Computed values

Calculations on rhombohedral Ba₄YPd₃O₁₂ (R-3m, #166) with DFT-r2SCAN yield a (ρλ)_max (worst transport axis) of 123 ×10⁻¹⁶ Ω m² and a charge-current spin polarization P_j of -94 %.
With DFT-r2SCAN, we obtain for orthorhombic Hf₄CN (Imma, #74) an EFG V_zz (C) of -0.76 ×10²¹ V/m², an asymmetry parameter of the electric field gradient at C of 0.02, an EFG V_zz (N) of -0.91 ×10²¹ V/m², an asymmetry parameter of the electric field gradient at N of 0.03, a N quadrupolar coupling magnitude of 0.448 MHz and a highest N NQR frequency of 0.339 MHz.
With r²SCAN+D3(BJ), we obtain for InAl3N4 (R3m) a static ε_r of 9.0.
With r²SCAN+rVV10, we obtain for Bi2SbSe4 (C2/m) a net spin moment of 0.00 μB per atom.
With HISS, we obtain for tetragonal ZnSiN₂ (I-42d, #122) (-2% biaxial strain in the (110) plane) a calculated E_g of 5.22 eV.
Calculations on the (001) facet of orthorhombic KNOF₂ (Pnma, #62) (outermost layer O, subsurface N, 2 F, K and O, from the bulk band edges) with DFT-r2SCAN yield a surface electron affinity (EA) of 3.28 eV.
Calculations on Zr₅Si₃/ZnTe (110) with DFT-r2SCAN yield an interfacial energy γ of 0.835 J m⁻².
With r²SCAN with HSE06 band edges, we obtain for the S_F defect in perovskite KMgF₃ (Pm-3m, #221) (in the growth that favours it most) (remark: further charges may be stable) a formation energy in the 0 charge state with the Fermi level at the valence band maximum of 3.32 eV and a formation energy in the -1 charge state with the Fermi level at the valence band maximum of 8.65 eV.
With r²SCAN shifted to the HSE06 gap+SOC, we obtain for monoclinic PbP₂O₆ (P2₁/c, #14) an energy at which direct absorption first reaches 1 per micrometre of 5.60 eV, a calculated onset–gap separation (E_onset − E_gap) of 0.14 eV, an energy at which direct absorption first reaches 10 per micrometre of 5.84 eV, an optical absorption coefficient for vertical transitions at a wavelength of 589 nm of 0.00 per μm and a theoretical maximum power conversion efficiency of a 0.5 μm thick solar cell from direct absorption of 0.0 %.
With r²SCAN with HSE06 band edges, we obtain for the v_S defect in monoclinic Cu₂ZnSiSe₂S₂ (C2, #5) (remark: further charges may be stable) a luminescence band width at 300 K for capture of a hole by the defect with charge -1 of 0.26 eV.
With DFT-r2SCAN, we obtain for Tm2Fe12P7 (P-6) a maximum atomic-sphere spin moment excluding 4f moments of 2.71 μ_B.
With DFT-HSE06, we obtain for monoclinic Li₄CdGe₂S₇ (Cc, #9) a calculated lowest direct bandgap of 3.73 eV and a calculated electronic band gap E_g with SOC included of 3.73 eV. Experimentally, it has a band gap of 3.6 eV (monoclinic, approximate).
Calculations on monoclinic HfSnSe₄ (P2/m, #10) with DFT (LDA) yield a mean atomic volume of 24.3 A^3/atom.
Calculations on Sb vacancy in Ga3AlSb4 (P-43m) (in the growth that favours it most) with r²SCAN+rVV10 with HSE06 band edges (remark: further charges may be stable) yield a defect formation energy E^f for a mid-gap Fermi level of 2.86 eV.
Calculations on monoclinic LiSr₂Fe₂N₃ (C2/c, #15) with DFT-r2SCAN yield a 11 component of the elastic stiffness tensor in Voigt notation of 120 GPa, a 12 component of the elastic stiffness tensor in Voigt notation of 44.3 GPa, a 13 component of the elastic stiffness tensor in Voigt notation of 61.2 GPa, a 22 component of the elastic stiffness tensor in Voigt notation of 172 GPa, a 23 component of the elastic stiffness tensor in Voigt notation of 45.9 GPa and a 33 component of the elastic stiffness tensor in Voigt notation of 116 GPa.
With DFT-r2SCAN, we obtain for tetragonal Cu₄MnSe₄ (I-42m, #121) a d(log moment)/d(log volume) of 0.67 and a bulk modulus −V(∂P/∂V) of 67.8 GPa.
Calculations on V12Ga3As (Pmmm) with DFT-r2SCAN yield a mean V Bader volume of 12.1 Å³, a mean Ga Bader volume of 17.2 Å³ and a mean As Bader volume of 18.7 Å³.
Calculations on Ru/Ge (100) with DFT-r2SCAN yield an interfacial energy γ of 1.02 J m⁻².
With DFT-r2SCAN, we obtain for trigonal Sc₃In₂Al₃N₈ (P3m1, #156) an a-axis length of 3.365 angstrom and a c-axis length of 21.47 angstrom.
With DFT-r2SCAN, we obtain for monoclinic Ca₄LuO(BO₃)₃ (Cm, #8) a band gap pressure coefficient of 52.0 meV/GPa, a calculated band gap volume deformation potential of -5.83 eV, a calculated a_V (lowest direct gap) of -5.83 eV and a bulk modulus −V(∂P/∂V) of 112 GPa.
With DFT-r2SCAN, we obtain for the v_Ge⁰ defect in orthorhombic Mg₂SnGeN₄ (Pmn2₁, #31) (Ge-rich) a change in total magnetization of 0.0 μ_B.
With DFT-r2SCAN, we obtain for trigonal Ba₃CaP₂N₆ (P-3m1, #164) a ΔE(VB1–VB2) of 0.13 eV.
With MS-B86bl, we obtain for the (101) facet of tetragonal Sc₃CoCu₂ (P4/mmm, #123) (9.0 Å film) an average DOS within approximately ±0.2 eV of the Fermi level of 0.851 states/eV per atom, a DOS spin polarization near E_F of 0.03 % and a largest on-site spin moment of 1.005 μ_B.
Calculations on rhombohedral Ca₃PdPt₆B₂ (R-3m, #166) with DFT-r2SCAN yield an EFG V_zz (Pd) of -11.2 ×10²¹ V/m², an asymmetry parameter of the electric field gradient at Pd of 0.00, a Pd quadrupolar coupling magnitude of 179 MHz, a highest Pd NQR frequency of 53.8 MHz and an asymmetry parameter of the electric field gradient at B of 0.00.